First-principles data

Formula & Space group & Theory & Result \\
\hline
AgH & P63/mmc & HISS & unit cell volume 42.34 Å³; number of formula units Z 2 \\
hexagonal ZrVS$_{2}$Se$_{2}$ & P$\bar{6}$m2 & rVV10 & cell volume V 131.7 Å³; number of atoms in the cell 6 \\
tetragonal BaSrAu$_{2}$S$_{2}$Br$_{2}$ & P4mm & r2SCAN & cell volume 221.4 Å³; number of atoms in the cell 8 \\
monoclinic Ba$_{3}$SrO$_{2}$I$_{4}$ & Cm & MACE-MPA-0 (machine-learned potential) & cell volume V 724.0 Å³; number of atoms in the cell 20; volume per atom 36.20 Å³ \\
CaSn2As & P4/mmm & HSE06 & volume of the unit cell 99.51 Å³; number of formula units Z 1; volume per atom 24.88 Å³ \\
Ra2BiPaO6 & I4/m & r2SCAN & unit-cell volume 360.4 Å³; number of formula units Z 2; volume per atom 18.02 Å³ \\
Zn3SSeTe & Imm2 & PET-OMat-S (machine-learned potential) & conventional cell volume 291.7 Å³; number of atoms in the cell 12; volume per atom 24.31 Å³ \\
chalcopyrite-type zinc germanium phosphide & - & HSEsol & volume of the conventional unit cell (Z = 4) 313.4 Å³ \\
monoclinic Ni$_{4}$B$_{3}$ & C2/c & PBEsol & cell volume V (28 atoms) 231.6 Å³ \\
Hg2GaAl & C2/m & r2SCAN+SOC & cell volume V (8 atoms) 162.7 Å³; volume per atom 20.33 Å³ \\
monoclinic Ag$_{2}$Ga$_{2}$Te$_{3}$Se & C2 & r2SCAN+rVV10 & unit cell volume 458.4 Å³; number of formula units Z 2 \\
monoclinic K$_{4}$Pt$_{2}$S$_{2}$TeSe & Cm & PBEsol & volume of the conventional unit cell 528.1 Å³; number of formula units Z 2 \\
orthorhombic Na$_{3}$VO$_{4}$ (sodium orthovanadate) & Pnma & r2SCAN & unit-cell volume (32 atoms) 474.2 Å³ \\
GdCo3B2 & P6/mmm & r2SCAN & cell volume V (Z = 1) 64.98 Å³ \\
rhombohedral AgRuCl$_{6}$ & R$\bar{3}$ & r2SCAN & cell volume (hexagonal axes) 558.0 Å³; number of atoms in the cell 24; volume per atom 23.25 Å³ \\
BaSrZn & P4/mmm & r2SCAN & cell volume (Z = 2) 244.3 Å³ \\